According to r2SCAN+rVV10, SeSi in Cmc21, No. 36 has a shear modulus G of 21 GPa and a Young's modulus of 51 GPa.